[PBEsol] zirconium titanium hafnium nitride (ZrTi4HfN6) in P3m1: cell volume (12 atoms) = 120.9 Å³
[PBEsol] A15 Mo3Al: cell volume (Z = 2) = 119.3 Å³
[r2SCAN+rVV10] silver gold telluride (Ag3AuTe2) in Pc: cell volume = 294.7 Å³, number of formula units Z = 2
[r2SCAN+rVV10] TlRuCl6 in R-3m: cell volume (hexagonal axes) = 608.2 Å³, number of atoms in the cell = 24
[r2SCAN] lead germanide (Pb7Ge9) in P3m1: cell volume = 489.5 Å³, number of formula units Z = 1, volume per atom = 30.59 Å³
[HSE06] AgCuCdSiTe4 in I-4: cell volume = 478.1 Å³, number of atoms in the cell = 16
[PBE] Mn7CrP2As4 in Cm: cell volume = 378.0 Å³, number of formula units Z = 2
[PBEsol] Pd-Au-Cu compound Pd5Au2Cu in I4/mmm: cell volume = 237.0 Å³, number of atoms in the cell = 16
[revTPSS] SrZnSi in P-6m2: cell volume = 70.74 Å³, number of formula units Z = 1
[r2SCAN] lanthanum zirconium nitride (LaZrN2) in R-3m: cell volume (hexagonal axes, 12 atoms) = 175.4 Å³
[PBEsol] scandium gallium aluminum oxide (ScGaAl2O6) in Cm: cell volume (20 atoms) = 211.1 Å³
[PBEsol] TlZnInI2Br4 in C2: cell volume (18 atoms) = 614.3 Å³
[PBE+U] scandium silver iron fluoride (ScAg2FeF7) in Imma: cell volume = 660.9 Å³, number of formula units Z = 4
[r2SCAN] zirconium molybdenum gallium boride (Zr3Mo2Ga3B) in P63/mcm: cell volume (18 atoms) = 293.4 Å³
[PBE] BaAlSi in P-6m2: cell volume = 83.46 Å³, number of formula units Z = 1, volume per atom = 27.82 Å³
[r2SCAN+rVV10] yttrium silver tantalum telluride (YAgTa2Te6) in P-1: cell volume (60 atoms) = 1706 Å³